First-principles data

Cu₂Ru₃AlCo₂ (I4mm, no. 107)
functional: optB86b-vdW
magnetic moment per atom: 0.33 μB per atom

PtP2S6 (C2)
functional: r2SCAN+rVV10 shifted to the HSE06 gap
computed onset–gap separation (E_onset − E_gap): 0.25 eV
photon energy hν at the 10 per micron onset of direct absorption: 2.30 eV
direct absorption coefficient at 589 nm: 0.00 per μm
maximum theoretical PV efficiency for a 0.5-micrometer-thick absorber (direct absorption only): 16.8 %

Mo₁₀Ag₆O₃₃ (P1̄, no. 2), molybdenum vacancy defect (VMo), Wyckoff position 2i (0.18, -0.0, 0.68), chemical potentials set by the decomposition products
functional: r2SCAN with HSE06 band edges
remark: further charges may be stable
formation energy (E_F = E_g/2): 4.21 eV

TaNb2Ga2 (P4/mbm)
functional: r2SCAN
density of electronic states at ε_F: 0.35 per eV per atom

Ta₄SiCN₂ (Pmm2, no. 25)
functional: PET-OMat-S (machine-learned potential)
softest optical mode frequency at q = 0 (negative if unstable): 74.82 cm⁻¹

CO₂-III, 1 GPa
functional: HSE06+D3
electron band mass: 0.70 m_e

parascandolaite (MgKF₃), lithium dopant on a magnesium site (LiMg), at the defect's most favorable μ limit
functional: r2SCAN with HSE06 band edges
remark: further charges may be stable
formation energy (E_F = E_g/2): -1.65 eV

ZnNi₃Y₂ (Fmmm, no. 69)
functional: r2SCAN
plasma frequency: 3.55 eV
rms electron group velocity at E_F: 3.36 ×10⁵ m/s
electrical resistivity times electron MFP: 14.8 ×10⁻¹⁶ Ω m²
minimum plasma frequency: 3.48 eV
maximum Drude plasma frequency: 3.60 eV
resistivity × MFP along the best axis: 14.5 ×10⁻¹⁶ Ω m²

junction between SrZrO₃ and LaScO₃ on LaScO₃(001)
functional: a dielectric-dependent hybrid + spin-orbit coupling
valence band offset (SrZrO₃ relative to LaScO₃): -0.536 eV
computed band gap of SrZrO₃: 5.902 eV
computed band gap of LaScO₃: 6.168 eV

MgPdF₆ (011̄2) [R3̄]/AlPO₄ (101̄0) [P3₁21] heterointerface
functional: r2SCAN+rVV10 with HSE06 band edges
valence band offset (MgPdF₆ relative to AlPO₄): 0.23 eV
conduction band offset (MgPdF₆ relative to AlPO₄): -3.37 eV

Ag₆Y₅Sr (Cmmm, no. 65)
functional: r2SCAN
hyperbolic spectral bandwidth Δ(ħω): 0.00 eV
mean imaginary dielectric constant ε₂ due to interband transitions at wavelengths of 800 to 2500 nm: 27

Pb₂TeBr₂ (C2/m, no. 12)
functional: HSEsol
V/N: 36.6 Å3/atom

Ti₄MgO₈ (P1, no. 1)
functional: r2SCAN+U shifted to the HSE06 gap
n(589 nm) at 5° from the b axis: 1.38
refractive index n at 14° from [100] (λ = 589 nm): 2.40
refractive index n for 589 nm light polarised almost normal to the a–b plane: 2.73

PtNa₂Se₂ (Cmc2₁, no. 36)
functional: LDA
V/N: 21.1 Å3/atom

PdCa₄O₆ (R3̄c, no. 167), conduction-band electrons
functional: HSE06 + spin-orbit coupling
Seebeck coefficient at 900 K and a carrier concentration of 1e+18 cm⁻³: -825 μV K⁻¹
Seebeck coefficient at 900 K and a carrier concentration of 1e+19 cm⁻³: -627 μV K⁻¹
Seebeck coefficient at 900 K and a carrier concentration of 1e+20 cm⁻³: -428 μV K⁻¹
Seebeck coefficient at 900 K and a carrier concentration of 1e+21 cm⁻³: -233 μV K⁻¹

Ca3Ru2O7 (Cmc21)
functional: r2SCAN
V/N: 12.1 Å3/atom